MgAgSn2 (P4/mmm), 119Sn Mössbauer spectrum
functional: r2SCAN
tin isomer shift referenced to SnO2 or CaSnO3: 2.56 mm/s
ΔEQ(Sn): -0.67 mm/s
principal component of the electric field gradient at the tin site: 7.93 ×10²¹ V/m²
ηQ(Sn): 0.40

La8CoSn2 (C2/m, monoclinic)
functional: r2SCAN
compression modulus: 43 GPa

C12H8Br2CoN4 (Pnnm, orthorhombic)
functional: r2SCAN+rVV10
density of states effective mass for electrons: 6.7 m0
CB effective density of states at 300 K: 4.4e+20 cm⁻³
gap to the next-higher conduction band in the same spin channel: 0.00 eV
spin splitting between the conduction band edges: 0.42 eV
mh: 5.3 m0
DOS effective mass m*_DOS (holes): 5.8 m0

(001)-oriented ε-Cu3Sn surface (Pmmn, orthorhombic), film thickness 9.6 Å
functional: HSEsol
remark: doubtful: it includes the strain energy of another functional's geometry
E_surf: 1.05 J/m^2

C16H16ClNO4 (Cc, monoclinic)
functional: r2SCAN+rVV10 shifted to the HSE06 gap
photon energy at which the direct absorption coefficient reaches 1 μm⁻¹: 3.98 eV
theoretical absorption onset energy minus bandgap: 0.01 eV
photon energy at which the direct absorption coefficient reaches 10 μm⁻¹: 3.98 eV
coefficient of direct absorption for 589 nm light: 0.00 per μm
ideal solar conversion efficiency of a 0.5 micron thick PV cell without phonon-assisted absorption: 0.0 %

Rb2CuTaS4 (Fddd), electrons
functional: r2SCAN + SOC
300 K Seebeck coefficient when doped to 1e+18 carriers per cubic centimeter: -690 μV K⁻¹
300 K Seebeck coefficient when doped to 1e+19 carriers per cubic centimeter: -492 μV K⁻¹
300 K Seebeck coefficient when doped to 1e+20 carriers per cubic centimeter: -292 μV K⁻¹
300 K Seebeck coefficient when doped to 1e+21 carriers per cubic centimeter: -89 μV K⁻¹

cubic BAs(110) with an orthorhombic BiNbO4(110) overlayer
functional: r2SCAN+rVV10 with HSE06 band edges
valence band discontinuity ΔEv (positive if higher in BiNbO4): -3.50 eV
conduction band discontinuity ΔEc (positive if higher in BiNbO4): -1.11 eV

LiZnP3O9 (P212121, orthorhombic)
functional: r2SCAN
C11: 158 GPa
C12: 65.9 GPa
C13: 58.4 GPa
C22: 146 GPa
C23: 47.9 GPa
C33: 134 GPa

a-Hf0.9Nd0.1O1.95/4H-SiC heterojunction
functional: r2SCAN
remark: a learned potential made the glass
mass density of the insulator: 8.697 g cm⁻³
ε_inf (insulator): 4.081

tetragonal PbTiO3 (P4mm, tetragonal), interstitial Fe
functional: r2SCAN with HSE06 band edges
remark: further charges may be stable
FWHM at 300 K of the luminescence from electron capture by a centre of charge +3: 0.52 eV

TiFe4Zn (F-43m, cubic), +0.8% (110) biaxial strain
functional: mBEEF
remark: doubtful
mean density of states in a window of roughly ±0.2 eV centred on EF: 0.600 states/eV per atom
degree of spin polarisation around EF: -24.26 %
highest spin moment of any atom: 2.021 μB

Ti2VSi3 (Amm2, orthorhombic), -1.6% (100) biaxial strain
functional: PBEsol
lowest Γ-point phonon frequency excluding acoustic modes (imaginary reported as negative): 163.1 cm^-1

CoCu5 (Cmmm), on the lattice of PdCu5
functional: r2SCAN
lowest Γ-point phonon frequency excluding acoustic modes (imaginary reported as negative): 144.2 cm^-1

MgPt3(SO4)6 (R3, rhombohedral)
functional: r2SCAN
rms vibrational amplitude of magnesium along a single axis at T = 298 K: 0.091 Å
rms vibrational amplitude of platinum along a single axis at T = 298 K: 0.077 Å
rms vibrational amplitude of sulfur along a single axis at T = 298 K: 0.082 Å
rms vibrational amplitude of oxygen along a single axis at T = 298 K: 0.114 Å

Mn2O(SO4) (I41/amd, tetragonal)
functional: r2SCAN+U
heat of formation: -1.84 eV atom⁻¹

ScZnAsO (R-3m, rhombohedral)
functional: MACE-MPA-0 (machine-learned potential)
compression modulus: 94 GPa

Ag2BiSbSe4 (Imma, orthorhombic)
functional: r2SCAN
dNN(Ag–Se): 2.85 Å
dNN(Sb–Se): 2.91 Å
dNN(Bi–Se): 2.95 Å

Bi8In2RhIrTa4O28 (P1, triclinic)
functional: HSE06
theoretical min. direct gap: 2.34 eV
theoretical E_gap with SO coupling: 1.87 eV
ρ: 9.06 g cm⁻³
energy relative to competing phases: 28 meV/atom

(10-1)-oriented Pb2Ti4O9F2 surface (C2/m, monoclinic), Pb termination above O
functional: r2SCAN
E_surf: 0.71 J/m^2

SrIn2Bi2 (P63/mmc, hexagonal)
functional: r2SCAN+rVV10
shear modulus μ: 20.1 GPa
Young's modulus: 51.1 GPa
Poisson's ratio (μ): 0.27
ρ: 6.87 g cm⁻³
bulk modulus of elasticity: 36.9 GPa
elastic anisotropy (universal index): 0.02

BaTiOF4 (Pc, monoclinic)
functional: r2SCANh
theoretical E_gap: 5.67 eV

LaCoIn2Bi (P4/mmm, tetragonal)
functional: r2SCAN+rVV10
volume: 25.2 A^3/atom

GaAl2P2Sb (I-4m2)
functional: PBEsol
Voigt–Reuss–Hill shear modulus: 39.40 GPa
VRH Young's modulus: 100.0 GPa
elastic constant C11: 133.5 GPa
elastic constant C12: 29.08 GPa
elastic constant C13: 53.66 GPa

RuPb2 (I4/mcm, tetragonal), at a pressure of 4.5 GPa
functional: PBEsol
lowest Γ-point phonon frequency excluding acoustic modes (imaginary reported as negative): 57.01 cm^-1

CuAlSiSe4 (I-4, tetragonal)
functional: PBEsol
lowest Γ-point phonon frequency excluding acoustic modes (imaginary reported as negative): 71.73 cm^-1
orientationally averaged electronic relative permittivity εr,∞: 7.842
direction-averaged lattice contribution to the thermal conductivity at 300 K: 6.200 W m-1 K-1
phonon thermal conductivity κph in the plane normal to c at 300 K: 5.434 W m-1 K-1
lattice contribution to the c-axis thermal conductivity at 300 K: 7.732 W m-1 K-1
directionally averaged lattice thermal conductivity at 300 K without isotope scattering: 6.325 W m-1 K-1

C5H9NO6P2S (P-1, triclinic)
functional: r2SCAN+rVV10
energy above the convex hull: 131 meV/atom
cohesive energy of the solid: 4.65 eV atom⁻¹
ρ: 1.98 g cm⁻³

VCo3 (Pm-3m, cubic), substitutional Pt on the Co site, 1/24 substitution
functional: LDA
mean density of states in a window of roughly ±0.4 eV centred on EF: 1.027 states/eV per atom

Cu4In3Sn (Pmm2, orthorhombic), 119Sn Mössbauer spectrum
functional: r2SCAN
tin isomer shift referenced to SnO2 or CaSnO3: 2.22 mm/s
ΔEQ(Sn): -0.53 mm/s
principal component of the electric field gradient at the tin site: 5.87 ×10²¹ V/m²
ηQ(Sn): 0.74

ordered Hf0.5Zr0.5AsS (Imm2, orthorhombic)
functional: r2SCAN
heat of formation: -1.38 eV atom⁻¹

PtTlF6 (C2/m, monoclinic)
functional: r2SCAN+rVV10
ρ: 8.061 g cm⁻³
mean NN distance: 2.021 Å
a-axis lattice constant: 6.258 Å
unit-cell parameter b: 7.245 Å
c-axis length: 4.788 Å
conventional-cell β: 103.0 °

(20-1)-oriented YCuZn surface (C2/m, monoclinic), Y termination above Zn
functional: r2SCAN
outward relaxation of surface Y atoms relative to the slab center: -0.08 Å

SnNbO3 (P-1)
functional: r2SCAN+rVV10
net magnetization: 0.00 Bohr magnetons per atom